Calculated properties

Task: estimate the HSE06 result for Ca₇BeNb₈F₄₈ (calcium beryllium niobium fluoride) (P1) (remark: the magnetic order is undecided).
Answer: magnetic moment per formula unit 4.00 μB

Task: estimate the PBEsol+SOC result for LaNi₉In₂ intermetallic (P4/mbm) (remark: other calculations of this phase find no net moment).
Answer: total spin moment 1.39 μB/formula unit

Task: estimate the r2SCAN result for GdCoAl5 (P4/mmm).
Answer: magnetic moment 0.00 μB/formula unit

Q: What does r2SCAN give for double perovskite barium indium niobate?
A: The total magnetic moment is 0.00 μB per formula unit.

Task: estimate the r²SCAN+D4 result for SbTe₄SI₃ (P2₁/m).
Answer: net moment 0.00 μB/formula unit

Q: What does HSEsol give for CaCd3Ti2Sn2O12 (P1)?
A: The magnetic moment is 0.00 μB per formula unit.

Q: What does r2SCAN give for SrSi₄O₉ (C2)?
A: The magnetic moment per formula unit is 0.00 μB.

Q: What does r2SCAN give for SmCoSi (samarium cobalt silicide) (P4/nmm) (remark: 4f moments left out)?
A: The net magnetic moment is 0.00 μB/formula unit.

Q: What does OFR2 give for Co5Fe (Cmmm)?
A: The magnetic moment is 11.12 μB per formula unit.

Q: What does r2SCAN give for SnGe₂ (tin germanide) (Cmc2₁)?
A: The total magnetic moment is 0.00 μB per formula unit.

Q: What does r2SCAN give for Ba₂PdAu intermetallic (Pmmn)?
A: The magnetic moment is 0.00 μB per formula unit.

Q: What does vdW-DF-C09 give for murdochite-type Mg₆MnO₈ (remark: other calculations of this phase find no net moment)?
A: The net moment is 3.0 μB/formula unit.